Calculated properties

Formula & Space group & System & Method & Remark & Result & experimental value \\
\hline
A15 Nb3Al & Pm-3n & - & r2SCAN+SOC & - & density of states within about 0.4 eV of the Fermi energy 1.187 states/eV per atom & - \\
YAuTe2 & Cm & - & r2SCAN+rVV10 & - & centre of gravity of the occupied Te 5p states with respect to the top of the valence band -3.01 eV & - \\
ErAu$_2$ & I4/mmm & - & GGA-PBEsol & - & unit-cell edge length a 3.648 Å; cell length c 8.869 Å & a = 3.665, c = 8.932 Å (CaC2 type) \\
AlNO glass (atomic ratio Al:N:O = 42.9:14.3:42.9) & - & phosphorus dopant on an aluminum site, averaged across sites, E$_F$ - E$_{VBM}$ = 0 eV, reservoirs: black P and cubic close-packed Al & r²SCAN & the same calculation in HSE06 failed its lab check in oxides; a learned potential made the glass & ΔH$_f$ of the defect, charge state +2 0.69 eV; ΔH$_f$ of the defect, charge state +1 3.28 eV; ΔH$_f$ of the defect, charge state 0 4.61 eV; ΔH$_f$ of the defect, charge state -1 8.27 eV & - \\
TaMo$_7$ & P4/mmm & - & r²SCAN & without LO-TO splitting & highest optical phonon frequency at Γ 264 1/cm & - \\
LaTaOF6 & P21 & - & HSE & - & computed E$_g$ 6.73 eV & - \\
MgCd$_3$Br$_8$ & R-3m & - & r2SCAN+rVV10 shifted to the HSE06 gap & - & refractive index extrapolated to infinite wavelength 1.95; ε$_{inf}$ 3.81; n(589 nm) 2.00; zero-frequency electronic birefringence Δn(0) 0.035; birefringence at a wavelength of 589 nm 0.038; Abbe number (ν$_d$) 28 & - \\
Hg$_2$Zn$_4$SeTe$_5$ & P3m1 & - & GGA-PBEsol & - & crystallographic density D$_x$ 6.581 g cm⁻³; average nearest-neighbor distance 2.626 Å; unit-cell edge length a 4.335 Å; ⟨d$_{NN}$⟩ (Hg site, 4-fold coordination) 2.768 Å & - \\
TeSe & P4/nmm & - & r2SCAN+rVV10, from the optical spectrum & - & intraband plasma frequency 6.46 eV & - \\
LiGaSiO$_4$ & Pna2$_1$ & - & r²SCAN & signs depend on the cell's orientation & electro-optic coefficient r$_{33}$ 0.37 pm/V; electro-optic coefficient r$_{23}$ 0.24 pm/V; electro-optic coefficient r$_{13}$ 0.14 pm/V; electro-optic coefficient r$_{42}$ -0.08 pm/V; electro-optic coefficient r$_{51}$ 0.04 pm/V & - \\
Ba$_2$ZnMg & Imm2 & - & GGA-PBEsol & - & atomic volume 34.1 Å^3/atom & - \\
LaSiO$_x$ glass (La:Si = 58:42) & - & - & r²SCAN & a learned potential made the glass & ΔE$_f$ -3.423 eV per atom & - \\
MgSn(AsO$_4$)$_2$ & C2/m & - & r²SCAN & - & electron effective mass 0.40 m0 & - \\
RbTmP$_4$O$_{12}$ & P2$_1$/c & - & r²SCAN & - & principal EFG component V$_{zz}$ at the Rb site -3.02 ×10²¹ V/m²; asymmetry parameter η of the Rb EFG tensor 0.46; magnitude of e²qQ/h at the Rb site 9.74 MHz; highest Rb NQR frequency 5.04 MHz & - \\
Pb2ZnO2Br2 & C2/m & on the lattice of Pb2ZnO2I2 & DFT-LDA & - & lowest optical-branch frequency at the BZ center (negative for an imaginary mode) 50.32 1/cm & - \\
Ni$_2$Pt & Cmcm & - & r²SCAN & - & mean imaginary part of the interband dielectric function from 800 to 2500 nm 49 & - \\
PtCu$_4$Zn$_3$ & Pmma & - & r²SCAN & - & CIE 1976 lightness 87; CIELAB a* (+ red, − green) 2; colour coordinate b* 11; CIELAB chroma 11 & - \\
BaSiF$_6$ (barium fluorosilicate) & Fm-3m & (110) slab, 15.1 Å thin film & DFT-LDA & doubtful: it includes the strain energy of another functional's geometry & E$_{surf}$ 0.56 J m-2 & - \\
AuBr(001) on top of La$_2$O$_2$Se(01-11) & - & - & r2SCAN+rVV10 with HSE06 band edges & - & valence band lineup (AuBr measured from La$_2$O$_2$Se) -0.85 eV; conduction band lineup (AuBr measured from La$_2$O$_2$Se) -1.60 eV & - \\
Bi2MnF11 & C2/c & - & r2SCAN+U & - & per-atom electron population of the occupied Bi(6s) states 1.7; normalized first moment of the occupied Bi 6s projected density of states about E$_F$ -7.30 eV; per-atom electron population of the occupied Bi(6p) states 0.9; normalized first moment of the occupied Bi 6p projected density of states about E$_F$ -4.51 eV; per-atom electron population of the occupied Mn(3d) states 4.6; normalized first moment of the occupied Mn 3d projected density of states about E$_F$ -3.83 eV & - \\
Cu2AlGaSSe3 & P1 & - & GGA-PBEsol & - & computed min. direct gap 0.696 eV & - \\
monoclinic magnesium tungstate & - & aluminum dopant on a magnesium site & r2SCAN with HSE06 band edges & further charges may be stable & zero-phonon line for hole capture in charge state 0 3.98 eV; structural relaxation energy after a defect of charge 0 captures a hole 0.92 eV; mean phonon energy ħω for hole capture at q = 0 81 meV; Huang–Rhys factor S (lower bound, hole capture, q = 0) 11.3; classical barrier ΔE$_b$ for non-radiative hole capture in the 0 charge state 2.54 eV; luminescence band maximum for radiative capture of a hole by the defect with charge 0 3.06 eV & - \\
InI (indium(I) iodide) & Cmcm & - & r2SCAN+SOC & - & undoped conductivity σ along lattice vector a divided by scattering time τ at 600 K 3.1e-05 ×10¹⁸ per Ω m s; undoped conductivity σ along lattice vector a divided by scattering time τ at 900 K 0.0031 ×10¹⁸ per Ω m s; undoped conductivity σ along lattice vector b divided by scattering time τ at 600 K 1.5e-05 ×10¹⁸ per Ω m s; undoped conductivity σ along lattice vector b divided by scattering time τ at 900 K 0.0016 ×10¹⁸ per Ω m s; undoped electrical conductivity over relaxation time along the c axis at 600 K 6.4e-05 ×10¹⁸ per Ω m s; undoped electrical conductivity over relaxation time along the c axis at 900 K 0.0062 ×10¹⁸ per Ω m s & - \\
Hf2Ni3Si & P63/mmc & - & r²SCAN & - & crystallographic density D$_x$ 11.36 g cm⁻³; energy relative to the most stable decomposition products 50 meV per atom; atomization energy per atom 5.88 eV per atom; total density of states (TDOS) at E$_F$ 0.72 per eV per atom & - \\